r2SCAN+rVV10 run on Hg3MgS3Se in No. 25 finished: hydrogenic donor binding energy = 3.3 meV, donor Bohr radius = 131.1 Å, ε_static (point-charge screening) = 16.8
r²SCAN run on NbO8Sb3 in No. 7 finished: hydrogenic donor binding energy = 9.9 meV, donor Bohr radius = 19.7 Å, ε_static (point-charge screening) = 36.4